compound & symmetry & theory & volume of the conventional unit cell [Å³] & number of atoms in the cell & volume per atom [Å³] \\
\hline
MnNi$_6$Pt & Fm-3m & SevenNet-l3i5 (machine-learned potential) & 371.8 & 32 & 11.62 \\